Simulation summary

Compound; Space group; System; Method; 300 K Seebeck coefficient when doped to 1e+18 carriers per cubic centimeter [μV/K]; 300 K Seebeck coefficient when doped to 1e+19 carriers per cubic centimeter [μV/K]; 300 K Seebeck coefficient when doped to 1e+20 carriers per cubic centimeter [μV/K]; 300 K Seebeck coefficient when doped to 1e+21 carriers per cubic centimeter [μV/K]
Ga2 Se1 Te2; Cc, no. 9; n-type conduction; r2SCAN + SOC; -398; -211; -122; -69
Al1 As3 Ca3; Pnma, no. 62; holes in the valence band; HSE06 + SOC; 411; 228; 106; 24